## orthorhombic Gd2B3C2 (Cmmm)
r2SCAN results
number of 2p electrons per carbon atom in filled states: 3.4
DOS-weighted average of E − E_F over occupied C 2p states: -4.59 eV

## tetragonal barium strontium bismuth fluoride BaSrBiF2 (I4mm)
r²SCAN+rVV10 results
number of 5p electrons per barium atom in filled states: 6.0
DOS-weighted average of E − E_F over occupied Ba 5p states: -13.66 eV
number of 6s electrons per bismuth atom in filled states: 1.9
DOS-weighted average of E − E_F over occupied Bi 6s states: -10.18 eV
number of 6p electrons per bismuth atom in filled states: 4.3
DOS-weighted average of E − E_F over occupied Bi 6p states: -1.51 eV

## orthorhombic scandium iron carbide Sc2FeC2 (Pnma)
r2SCAN results
number of 3d electrons per scandium atom in filled states: 1.8
number of 3d electrons per iron atom in filled states: 6.7
DOS-weighted average of E − E_F over occupied Fe 3d states: -2.95 eV
number of 2p electrons per carbon atom in filled states: 3.4
DOS-weighted average of E − E_F over occupied C 2p states: -3.29 eV

## orthorhombic potassium ytterbium fluoride KYb2F7 (Cmmm)
r2SCAN results
number of 2p electrons per fluorine atom in filled states: 5.6
centroid of the occupied F 2p PDOS (E_VBM = 0): -3.18 eV

## V3WMn2 (P4/mmm)
r2SCAN results
number of 3d electrons per vanadium atom in filled states: 3.9
DOS-weighted average of E − E_F over occupied V 3d states: -1.84 eV
number of 5d electrons per tungsten atom in filled states: 5.1
DOS-weighted average of E − E_F over occupied W 5d states: -2.43 eV
number of 3d electrons per manganese atom in filled states: 5.8
DOS-weighted average of E − E_F over occupied Mn 3d states: -2.41 eV

## hexagonal yttrium scandium germanide YScGe (P-62m)
r2SCAN results
number of 4d electrons per yttrium atom in filled states: 2.1
DOS-weighted average of E − E_F over occupied Y 4d states: -1.83 eV
number of 3d electrons per scandium atom in filled states: 1.8
DOS-weighted average of E − E_F over occupied Sc 3d states: -1.53 eV
number of 4s electrons per germanium atom in filled states: 1.4
DOS-weighted average of E − E_F over occupied Ge 4s states: -8.55 eV

## tetragonal Dy-Au-In compound Dy2Au2In (P4/mbm)
r2SCAN results
number of 5p electrons per indium atom in filled states: 2.4
DOS-weighted average of E − E_F over occupied In 5p states: -2.31 eV

## tetragonal strontium nickel aluminum silicide SrNiAlSi2 (I-4m2)
r2SCAN results
number of 3d electrons per nickel atom in filled states: 8.9
DOS-weighted average of E − E_F over occupied Ni 3d states: -1.89 eV
number of 3p electrons per aluminum atom in filled states: 2.3
DOS-weighted average of E − E_F over occupied Al 3p states: -4.56 eV
number of 3p electrons per silicon atom in filled states: 3.3
DOS-weighted average of E − E_F over occupied Si 3p states: -3.35 eV

## Sc5RhZn4 (P4/mmm)
r2SCAN results
number of 3d electrons per scandium atom in filled states: 2.1
DOS-weighted average of E − E_F over occupied Sc 3d states: -1.77 eV
number of 4d electrons per rhodium atom in filled states: 8.5
DOS-weighted average of E − E_F over occupied Rh 4d states: -2.88 eV
number of 3d electrons per zinc atom in filled states: 9.9
DOS-weighted average of E − E_F over occupied Zn 3d states: -7.25 eV

## orthorhombic PuCsSF2 (Cmcm)
r2SCAN results
number of 5p electrons per cesium atom in filled states: 5.9
DOS-weighted average of E − E_F over occupied Cs 5p states: -8.93 eV
number of 6d electrons per plutonium atom in filled states: 1.4
DOS-weighted average of E − E_F over occupied Pu 6d states: -4.29 eV
number of 5f electrons per plutonium atom in filled states: 5.2
DOS-weighted average of E − E_F over occupied Pu 5f states: -1.22 eV

## trigonal sodium indium neptunium chloride NaInNpCl6 (P-31c)
r²SCAN+U results
number of 5s electrons per indium atom in filled states: 1.9
centroid of the occupied In 5s PDOS (E_VBM = 0): -1.74 eV
number of 5p electrons per indium atom in filled states: 0.6
number of 6d electrons per neptunium atom in filled states: 2.1
number of 5f electrons per neptunium atom in filled states: 3.8
centroid of the occupied Np 5f PDOS (E_VBM = 0): -1.70 eV

## orthorhombic Sr-Ir-Al compound SrIrAl (Pbcm)
r2SCAN results
number of 5d electrons per iridium atom in filled states: 8.5
DOS-weighted average of E − E_F over occupied Ir 5d states: -2.33 eV
number of 3p electrons per aluminum atom in filled states: 2.2
DOS-weighted average of E − E_F over occupied Al 3p states: -3.23 eV

## cubic Zr-Mn-Cu compound ZrMnCu4 (F-43m)
r2SCAN results
number of 4d electrons per zirconium atom in filled states: 3.4
DOS-weighted average of E − E_F over occupied Zr 4d states: -2.50 eV
number of 3d electrons per manganese atom in filled states: 5.4
DOS-weighted average of E − E_F over occupied Mn 3d states: -3.48 eV
number of 3d electrons per copper atom in filled states: 9.7
DOS-weighted average of E − E_F over occupied Cu 3d states: -3.33 eV

## tetragonal Hf-Cu compound Hf3Cu5 (P4/mmm)
r2SCAN results
number of 5d electrons per hafnium atom in filled states: 3.3
DOS-weighted average of E − E_F over occupied Hf 5d states: -2.51 eV
number of 3d electrons per copper atom in filled states: 9.6
DOS-weighted average of E − E_F over occupied Cu 3d states: -3.62 eV

## MgSn(CO3)2 (R-3)
r2SCAN results
number of 2p electrons per oxygen atom in filled states: 4.8
centroid of the occupied O 2p PDOS (E_VBM = 0): -4.14 eV

## LaMnCoGe2 (I-4m2)
r2SCAN results
number of 3d electrons per cobalt atom in filled states: 7.8
DOS-weighted average of E − E_F over occupied Co 3d states: -2.06 eV
number of 4s electrons per germanium atom in filled states: 1.4
DOS-weighted average of E − E_F over occupied Ge 4s states: -9.00 eV
number of 4p electrons per germanium atom in filled states: 3.2
DOS-weighted average of E − E_F over occupied Ge 4p states: -2.98 eV

## MgIr2Ge (Cmcm)
r2SCAN results
number of 5d electrons per iridium atom in filled states: 8.2
DOS-weighted average of E − E_F over occupied Ir 5d states: -3.03 eV
number of 4s electrons per germanium atom in filled states: 1.5
DOS-weighted average of E − E_F over occupied Ge 4s states: -9.80 eV
number of 4p electrons per germanium atom in filled states: 2.9
DOS-weighted average of E − E_F over occupied Ge 4p states: -5.06 eV

## Rb2NpO2F4 (C2/m)
r²SCAN+U results
number of 4p electrons per rubidium atom in filled states: 6.0
centroid of the occupied Rb 4p PDOS (E_VBM = 0): -8.34 eV
number of 6d electrons per neptunium atom in filled states: 1.6
centroid of the occupied Np 6d PDOS (E_VBM = 0): -3.50 eV
number of 5f electrons per neptunium atom in filled states: 3.7
centroid of the occupied Np 5f PDOS (E_VBM = 0): -1.49 eV

## tetragonal Mg-Pt-In compound Mg3Pt4In (I4/mmm)
r2SCAN results
number of 5d electrons per platinum atom in filled states: 9.3
DOS-weighted average of E − E_F over occupied Pt 5d states: -3.47 eV
number of 5s electrons per indium atom in filled states: 1.3
DOS-weighted average of E − E_F over occupied In 5s states: -6.77 eV
number of 5p electrons per indium atom in filled states: 2.6
DOS-weighted average of E − E_F over occupied In 5p states: -4.22 eV

## monoclinic C10H9ClN2O4 (P21)
r²SCAN+rVV10 results
number of 2p electrons per carbon atom in filled states: 2.6
centroid of the occupied C 2p PDOS (E_VBM = 0): -4.98 eV
number of 1s electrons per hydrogen atom in filled states: 0.7
centroid of the occupied H 1s PDOS (E_VBM = 0): -5.74 eV
number of 2p electrons per oxygen atom in filled states: 4.5
centroid of the occupied O 2p PDOS (E_VBM = 0): -3.44 eV

## monoclinic sodium neodymium erbium telluride Na3Nd2ErTe6 (C2/m)
r²SCAN+rVV10 results
number of 5d electrons per neodymium atom in filled states: 1.9
number of 5d electrons per erbium atom in filled states: 1.8
number of 5s electrons per tellurium atom in filled states: 1.7
centroid of the occupied Te 5s PDOS (E_VBM = 0): -10.17 eV
number of 5p electrons per tellurium atom in filled states: 4.8
centroid of the occupied Te 5p PDOS (E_VBM = 0): -1.74 eV

## La3Cr2AmV2O12 (P2)
r²SCAN+U results
number of 6d electrons per americium atom in filled states: 1.0
centroid of the occupied Am 6d PDOS (E_VBM = 0): -4.90 eV
number of 5f electrons per americium atom in filled states: 6.3
centroid of the occupied Am 5f PDOS (E_VBM = 0): -1.02 eV
number of 3d electrons per vanadium atom in filled states: 3.1
centroid of the occupied V 3d PDOS (E_VBM = 0): -2.69 eV

## monoclinic cesium sodium thallium chloride Cs2NaTl3Cl6 (C2/m)
r²SCAN+rVV10 results
number of 5p electrons per cesium atom in filled states: 6.0
centroid of the occupied Cs 5p PDOS (E_VBM = 0): -6.70 eV
number of 6s electrons per thallium atom in filled states: 1.9
centroid of the occupied Tl 6s PDOS (E_VBM = 0): -3.06 eV
number of 6p electrons per thallium atom in filled states: 0.8
number of 3p electrons per chlorine atom in filled states: 5.6

## rhombohedral silver niobium fluoride AgNbF6 (R-3)
r2SCAN results
number of 4d electrons per silver atom in filled states: 9.9
centroid of the occupied Ag 4d PDOS (E_VBM = 0): -0.52 eV
number of 4d electrons per niobium atom in filled states: 2.2
centroid of the occupied Nb 4d PDOS (E_VBM = 0): -5.78 eV
number of 2p electrons per fluorine atom in filled states: 5.5
centroid of the occupied F 2p PDOS (E_VBM = 0): -4.29 eV